Computed values

Formula; Symmetry; Functional; Volume [Å3/atom]
Al₆Ni₂PtCoRu₂; I4mm; DFT-PBEsol; 12.6
RhLaTe; F4̄3m; PET-OMAD-S (machine-learned potential); 24.7